Computed values

Ba2Ir2Si2B [C2/m] by DFT-r2SCAN => Ir–B nearest-neighbor distance 1.95 Å, Ir–Si nearest-neighbor distance 2.38 Å, Ba–B nearest-neighbor distance 3.07 Å
cubic LaAgAu₄ [F4̄3m, cubic] by DFT-r2SCAN => NN Au–Au separation 2.77 Å, Ag–Au nearest-neighbor distance 3.27 Å, La–Au nearest-neighbor distance 3.27 Å
triclinic SrCd₂ZnF₈ [P1̄, triclinic] by DFT-r2SCAN => Zn–F nearest-neighbor distance 1.92 Å, Cd–F nearest-neighbor distance 2.24 Å, Sr–F nearest-neighbor distance 2.40 Å
monoclinic La₄Co₂In₅ [P2/m, monoclinic] by DFT-r2SCAN => NN Co–Co separation 2.41 Å, La–Co nearest-neighbor distance 3.00 Å, NN In–In separation 3.02 Å
orthorhombic Y₂IrPtIn₄ [Amm2, orthorhombic] by DFT-r2SCAN => Ir–In nearest-neighbor distance 2.74 Å, Pt–In nearest-neighbor distance 2.76 Å, Y–Pt nearest-neighbor distance 2.99 Å, Y–Ir nearest-neighbor distance 3.00 Å
Na4ZnP2 [R-3m] by r2SCAN+rVV10 => Zn–P nearest-neighbor distance 2.19 Å, Na–P nearest-neighbor distance 2.88 Å
RbYCoCl6 [C2] by r2SCAN+U+rVV10 => Co–Cl nearest-neighbor distance 2.46 Å, Y–Cl nearest-neighbor distance 2.63 Å, Rb–Cl nearest-neighbor distance 3.23 Å
clathrate-II CsNa₂Si₁₇ by DFT-r2SCAN => NN Si–Si separation 2.36 Å, Na–Si nearest-neighbor distance 3.20 Å, Cs–Si nearest-neighbor distance 3.95 Å
hexagonal ScTa₂B₆ [P6/mmm, hexagonal] by DFT-r2SCAN => NN B–B separation 1.78 Å, Sc–B nearest-neighbor distance 2.45 Å, Ta–B nearest-neighbor distance 2.45 Å
monoclinic Sr₂ErPaBi₄ [P2/m, monoclinic] by r2SCAN+rVV10 => Pa–Bi nearest-neighbor distance 3.10 Å, Er–Bi nearest-neighbor distance 3.14 Å, Sr–Bi nearest-neighbor distance 3.36 Å
triclinic AgRh₂F₁₂ [P1̄, triclinic] by r2SCAN+rVV10 => Rh–F nearest-neighbor distance 1.81 Å, Ag–F nearest-neighbor distance 2.14 Å
monoclinic NaYSi₂O₆ [C2/c, monoclinic] by DFT-r2SCAN => Si–O nearest-neighbor distance 1.59 Å, Y–O nearest-neighbor distance 2.23 Å, Na–O nearest-neighbor distance 2.39 Å
Sr2Au6In [P-3m1] by DFT-r2SCAN => Au–In nearest-neighbor distance 2.79 Å, Sr–Au nearest-neighbor distance 3.31 Å
rhombohedral Mg₄AgAu₂ [R3̄m, rhombohedral] by DFT-r2SCAN => Mg–Au nearest-neighbor distance 2.73 Å, Mg–Ag nearest-neighbor distance 2.83 Å
rhombohedral CaAg₄Sb₂ [R3̄m, rhombohedral] by DFT-r2SCAN => Ag–Sb nearest-neighbor distance 2.80 Å, Ca–Sb nearest-neighbor distance 3.26 Å
AgMg2InTe4 [I-42m] by r2SCAN+rVV10 => Mg–Te nearest-neighbor distance 2.78 Å, Ag–Te nearest-neighbor distance 2.79 Å, In–Te nearest-neighbor distance 2.80 Å